When BaCu(TeO3)2 [C2/c] (at 600 K) is calculated with DFT (r2SCAN), the upper cut-off frequency enclosing 50% of the integrated spectral thermal conductivity κ(ω) is 40 cm⁻¹ and the upper cut-off frequency enclosing 90% of the integrated spectral thermal conductivity κ(ω) is 221 cm⁻¹.
We ran DFT (r2SCAN) on monoclinic AgGeSiP3 [#8] (evaluated at temperature T = 300 K) and found that its upper cut-off frequency enclosing 50% of the integrated spectral thermal conductivity κ(ω) is 39 cm⁻¹ and its upper cut-off frequency enclosing 90% of the integrated spectral thermal conductivity κ(ω) is 133 cm⁻¹.
When cubic TcFr2Cl6 [#225] (evaluated at temperature T = 300 K) is calculated with r²SCAN+rVV10, the upper cut-off frequency enclosing 50% of the integrated spectral thermal conductivity κ(ω) is 25 cm⁻¹ and the upper cut-off frequency enclosing 90% of the integrated spectral thermal conductivity κ(ω) is 45 cm⁻¹.
We ran DFT (r2SCAN) on D022 Pd3V [#139] (evaluated at temperature T = 300 K) and found that its upper cut-off frequency enclosing 50% of the integrated spectral thermal conductivity κ(ω) is 85 cm⁻¹ and its upper cut-off frequency enclosing 90% of the integrated spectral thermal conductivity κ(ω) is 165 cm⁻¹.
When hexagonal Mg17Sr2 [#194] (evaluated at temperature T = 600 K) is calculated with DFT (r2SCAN), the upper cut-off frequency enclosing 50% of the integrated spectral thermal conductivity κ(ω) is 48 cm⁻¹ and the upper cut-off frequency enclosing 90% of the integrated spectral thermal conductivity κ(ω) is 152 cm⁻¹.
We ran DFT (r2SCAN) on monoclinic PtCu2Ho2Ba3O10 [#12] (evaluated at temperature T = 300 K) and found that its upper cut-off frequency enclosing 50% of the integrated spectral thermal conductivity κ(ω) is 48 cm⁻¹ and its upper cut-off frequency enclosing 90% of the integrated spectral thermal conductivity κ(ω) is 152 cm⁻¹.
When AgNiGaF6 [P-31c] (at 600 K) is calculated with r²SCAN+U, the upper cut-off frequency enclosing 50% of the integrated spectral thermal conductivity κ(ω) is 53 cm⁻¹ and the upper cut-off frequency enclosing 90% of the integrated spectral thermal conductivity κ(ω) is 229 cm⁻¹.
We ran DFT (r2SCAN) on orthorhombic CrIn2TeO8 [#65] (evaluated at temperature T = 300 K) and found that its upper cut-off frequency enclosing 50% of the integrated spectral thermal conductivity κ(ω) is 87 cm⁻¹ and its upper cut-off frequency enclosing 90% of the integrated spectral thermal conductivity κ(ω) is 213 cm⁻¹.
We ran DFT (r2SCAN) on tetragonal Ca8P5Cl [#82] (evaluated at temperature T = 600 K) and found that its upper cut-off frequency enclosing 50% of the integrated spectral thermal conductivity κ(ω) is 58 cm⁻¹ and its upper cut-off frequency enclosing 90% of the integrated spectral thermal conductivity κ(ω) is 226 cm⁻¹.
When Sr4HfO6 [R-3c] (at 300 K) is calculated with DFT (r2SCAN), the upper cut-off frequency enclosing 50% of the integrated spectral thermal conductivity κ(ω) is 53 cm⁻¹ and the upper cut-off frequency enclosing 90% of the integrated spectral thermal conductivity κ(ω) is 180 cm⁻¹.
We ran r²SCAN+rVV10 on tetragonal CdHgS2 [#122] (evaluated at temperature T = 300 K) and found that its upper cut-off frequency enclosing 50% of the integrated spectral thermal conductivity κ(ω) is 49 cm⁻¹ and its upper cut-off frequency enclosing 90% of the integrated spectral thermal conductivity κ(ω) is 114 cm⁻¹.
When monoclinic Mn3AgO8 [#12] (evaluated at temperature T = 300 K) is calculated with r²SCAN+U, the upper cut-off frequency enclosing 50% of the integrated spectral thermal conductivity κ(ω) is 60 cm⁻¹ and the upper cut-off frequency enclosing 90% of the integrated spectral thermal conductivity κ(ω) is 204 cm⁻¹.
When O1-CoO2 (evaluated at temperature T = 300 K) is calculated with r²SCAN+U+rVV10, the upper cut-off frequency enclosing 50% of the integrated spectral thermal conductivity κ(ω) is 147 cm⁻¹ and the upper cut-off frequency enclosing 90% of the integrated spectral thermal conductivity κ(ω) is 320 cm⁻¹.
When cubic Rh3Cr [#221] (evaluated at temperature T = 300 K) is calculated with DFT (r2SCAN), the upper cut-off frequency enclosing 50% of the integrated spectral thermal conductivity κ(ω) is 127 cm⁻¹ and the upper cut-off frequency enclosing 90% of the integrated spectral thermal conductivity κ(ω) is 184 cm⁻¹.
We ran DFT (r2SCAN) on trigonal RuSnCaO6 [#163] (evaluated at temperature T = 600 K) and found that its upper cut-off frequency enclosing 50% of the integrated spectral thermal conductivity κ(ω) is 57 cm⁻¹ and its upper cut-off frequency enclosing 90% of the integrated spectral thermal conductivity κ(ω) is 164 cm⁻¹.
We ran r²SCAN+rVV10 on orthorhombic MgBa2SbAs [#36] (evaluated at temperature T = 300 K) and found that its upper cut-off frequency enclosing 50% of the integrated spectral thermal conductivity κ(ω) is 29 cm⁻¹ and its upper cut-off frequency enclosing 90% of the integrated spectral thermal conductivity κ(ω) is 76 cm⁻¹.
When γ-Y2Si2O7 [#14] (evaluated at temperature T = 300 K) is calculated with DFT (r2SCAN), the upper cut-off frequency enclosing 50% of the integrated spectral thermal conductivity κ(ω) is 69 cm⁻¹ and the upper cut-off frequency enclosing 90% of the integrated spectral thermal conductivity κ(ω) is 206 cm⁻¹.
When orthorhombic NpCuKS3 [#63] (evaluated at temperature T = 300 K) is calculated with DFT (r2SCAN), the upper cut-off frequency enclosing 50% of the integrated spectral thermal conductivity κ(ω) is 48 cm⁻¹ and the upper cut-off frequency enclosing 90% of the integrated spectral thermal conductivity κ(ω) is 91 cm⁻¹.
We ran DFT (r2SCAN) on spinel Al2ZnSe4 (evaluated at temperature T = 600 K) and found that its upper cut-off frequency enclosing 50% of the integrated spectral thermal conductivity κ(ω) is 51 cm⁻¹ and its upper cut-off frequency enclosing 90% of the integrated spectral thermal conductivity κ(ω) is 126 cm⁻¹.
When SnCoNb half-Heusler (evaluated at temperature T = 300 K) is calculated with DFT (r2SCAN), the upper cut-off frequency enclosing 50% of the integrated spectral thermal conductivity κ(ω) is 95 cm⁻¹ and the upper cut-off frequency enclosing 90% of the integrated spectral thermal conductivity κ(ω) is 194 cm⁻¹.
We ran DFT (r2SCAN) on ZnIn2O4 [Pnma] (at 600 K) and found that its upper cut-off frequency enclosing 50% of the integrated spectral thermal conductivity κ(ω) is 57 cm⁻¹ and its upper cut-off frequency enclosing 90% of the integrated spectral thermal conductivity κ(ω) is 173 cm⁻¹.
When cubic Ti3HfN4 [#221] (evaluated at temperature T = 600 K) is calculated with DFT (r2SCAN), the upper cut-off frequency enclosing 50% of the integrated spectral thermal conductivity κ(ω) is 103 cm⁻¹ and the upper cut-off frequency enclosing 90% of the integrated spectral thermal conductivity κ(ω) is 194 cm⁻¹.
We ran DFT (r2SCAN) on orthorhombic Ca2BN2H [#62] (evaluated at temperature T = 600 K) and found that its upper cut-off frequency enclosing 50% of the integrated spectral thermal conductivity κ(ω) is 81 cm⁻¹ and its upper cut-off frequency enclosing 90% of the integrated spectral thermal conductivity κ(ω) is 212 cm⁻¹.
We ran DFT (r2SCAN) on Ba2HfSnO6 [Fm-3m] (at 300 K) and found that its upper cut-off frequency enclosing 50% of the integrated spectral thermal conductivity κ(ω) is 85 cm⁻¹ and its upper cut-off frequency enclosing 90% of the integrated spectral thermal conductivity κ(ω) is 279 cm⁻¹.
We ran r²SCAN+rVV10 on orthorhombic AlHg2CuTe4 [#31] (evaluated at temperature T = 300 K) and found that its upper cut-off frequency enclosing 50% of the integrated spectral thermal conductivity κ(ω) is 20 cm⁻¹ and its upper cut-off frequency enclosing 90% of the integrated spectral thermal conductivity κ(ω) is 72 cm⁻¹.
We ran DFT (r2SCAN) on tetragonal Li2B4O7 [#110] (evaluated at temperature T = 600 K) and found that its upper cut-off frequency enclosing 50% of the integrated spectral thermal conductivity κ(ω) is 67 cm⁻¹ and its upper cut-off frequency enclosing 90% of the integrated spectral thermal conductivity κ(ω) is 633 cm⁻¹.
We ran r²SCAN+rVV10 on TlV3O6(SeO3)2 [P63] (at 300 K) and found that its upper cut-off frequency enclosing 50% of the integrated spectral thermal conductivity κ(ω) is 114 cm⁻¹ and its upper cut-off frequency enclosing 90% of the integrated spectral thermal conductivity κ(ω) is 303 cm⁻¹.
We ran DFT (r2SCAN) on monoclinic Zn2GeSiN4 [#4] (evaluated at temperature T = 300 K) and found that its upper cut-off frequency enclosing 50% of the integrated spectral thermal conductivity κ(ω) is 69 cm⁻¹ and its upper cut-off frequency enclosing 90% of the integrated spectral thermal conductivity κ(ω) is 123 cm⁻¹.
We ran DFT (r2SCAN) on tetragonal LiSi2B [#137] (evaluated at temperature T = 300 K) and found that its upper cut-off frequency enclosing 50% of the integrated spectral thermal conductivity κ(ω) is 119 cm⁻¹ and its upper cut-off frequency enclosing 90% of the integrated spectral thermal conductivity κ(ω) is 209 cm⁻¹.
We ran r²SCAN+rVV10 on tetragonal SeO2 [#135] (evaluated at temperature T = 300 K) and found that its upper cut-off frequency enclosing 50% of the integrated spectral thermal conductivity κ(ω) is 54 cm⁻¹ and its upper cut-off frequency enclosing 90% of the integrated spectral thermal conductivity κ(ω) is 531 cm⁻¹.
When zinc-blende GaN [F-43m] (at 300 K) is calculated with DFT (r2SCAN), the upper cut-off frequency enclosing 50% of the integrated spectral thermal conductivity κ(ω) is 146 cm⁻¹ and the upper cut-off frequency enclosing 90% of the integrated spectral thermal conductivity κ(ω) is 229 cm⁻¹.
We ran DFT (r2SCAN) on tetragonal Mg2Ca2As2O [#139] (evaluated at temperature T = 300 K) and found that its upper cut-off frequency enclosing 50% of the integrated spectral thermal conductivity κ(ω) is 93 cm⁻¹ and its upper cut-off frequency enclosing 90% of the integrated spectral thermal conductivity κ(ω) is 189 cm⁻¹.